According to r2SCAN, MoInO in No. 147 has a density of 7.34 g cm⁻³, an energy relative to the most stable decomposition products of 132 meV atom⁻¹, a cohesive energy per atom of 4.57 eV per atom and a Fermi-level density of states of 0.27 per eV per atom. At the r2SCAN level, TlIn3F10 in Pmma shows an E_hull of 0.0 meV atom⁻¹, a cohesive energy per atom of 4.00 eV per atom, a density of 5.92 g cm⁻³ and a heat of formation with spin-orbit effects included of -2.692 eV per atom. According to r2SCAN, Zn5SeS4 in P3m1 has a largest electro-optic tensor element rij of 2.03 pm/V, a (n³r)_max of 27.0 pm/V and a largest electro-optic n³r normalised to the permittivity along the field of 3.02 pm/V. According to r2SCAN, CaLi2GeO4 in No. 121 has a single-axis rms displacement u_rms (Li, 0 K) of 0.078 Å, a single-axis rms displacement u_rms (Ca, 0 K) of 0.050 Å, a single-axis rms displacement u_rms (Ge, 0 K) of 0.035 Å and a single-axis rms displacement u_rms (O, 0 K) of 0.057 Å.